Calculated properties

| Formula | Symmetry | Case | Method | Remark | Result | experimental value |
|---|---|---|---|---|---|---|
| Cd5ZnS3Se3 | #156 | - | SevenNet-l3i5 (machine-learned potential) | - | lowest optical-branch frequency at the BZ center (negative for an imaginary mode) 22.76 cm-1 | - |
| Hf3Ni | #63 | - | PET-OMat-S (machine-learned potential) | - | lowest optical-branch frequency at the BZ center (negative for an imaginary mode) 48.24 cm-1 | - |
| CdPb3Sn2Te6 | #6 | under an applied pressure of 3 GPa | PET-OMat-S (machine-learned potential) | - | lowest optical-branch frequency at the BZ center (negative for an imaginary mode) 19.46 cm-1 | - |
| ScZnAlSn | #47 | - | DFT-HSE06 | - | lowest optical-branch frequency at the BZ center (negative for an imaginary mode) 98.77 cm-1 | - |
| CsAgO2 | C2/c | - | r2SCAN+D3(BJ) | - | lowest optical-branch frequency at the BZ center (negative for an imaginary mode) 47.57 cm-1; mean high-frequency relative permittivity 3.718; mean long-wavelength refractive index 1.928 | - |
| Ti3Co | #194 | in the Ti3Ga lattice | PET-OMat-S (machine-learned potential) | - | lowest optical-branch frequency at the BZ center (negative for an imaginary mode) -145.4 cm-1 | - |
| α-V2O5 | #59 | - | DFT-r2SCAN | - | lowest optical-branch frequency at the BZ center (negative for an imaginary mode) 65.90 cm-1; mean high-frequency relative permittivity 5.009; mean long-wavelength refractive index 2.238 | electronic permittivity = 4, refractive index = 2.42 |
| CrPdAu6 | #12 | - | SevenNet-l3i5 (machine-learned potential) | - | lowest optical-branch frequency at the BZ center (negative for an imaginary mode) 40.73 cm-1 | - |
| HfRh2Fe | #123 | - | DFT-PBEsol | not the ground state | lowest optical-branch frequency at the BZ center (negative for an imaginary mode) 128.8 cm-1 | - |
| VIr2Zn | #123 | (001) plane strained biaxially by +2% | PET-OMat-S (machine-learned potential) | - | lowest optical-branch frequency at the BZ center (negative for an imaginary mode) 80.43 cm-1 | - |
| Ir3Zn | #123 | - | DFT-PBEsol | - | lowest optical-branch frequency at the BZ center (negative for an imaginary mode) 105.2 cm-1; phonon-limited in-plane resistivity ρ_ab at room temperature 6.808 μΩ-cm; e-ph resistivity at room temperature (I ∥ c) 9.792 μΩ-cm; EPC constant λ 0.294; electronic MFP λ_e (T = 300 K) 9.696 nm | - |
| Na3TeO3F3 | R3 | - | DFT-r2SCAN | - | lowest optical-branch frequency at the BZ center (negative for an imaginary mode) 132.8 cm-1; mean high-frequency relative permittivity 2.359; mean long-wavelength refractive index 1.536; refractive index difference n_e − n_o -0.019 | - |